{"compound": "HfVS2Se2", "space_group": "P-3m1", "method": "PBEsol+DMFT", "Sommerfeld parameter γ [mJ/(mol K²)]": 23.538}
{"compound": "CoNiCuAl", "space_group": "F-43m", "system": "(110) face, d_slab = 4.0 Å", "method": "PBEsol+DMFT", "Sommerfeld parameter γ [mJ/(mol K²)]": 40.60}
{"compound": "ZrTiZn", "space_group": "I4mm", "method": "PBEsol+DMFT", "Sommerfeld parameter γ [mJ/(mol K²)]": 9.222}
{"compound": "ScTiCo4", "space_group": "F-43m", "method": "PBEsol+DMFT", "Sommerfeld parameter γ [mJ/(mol K²)]": 21.318}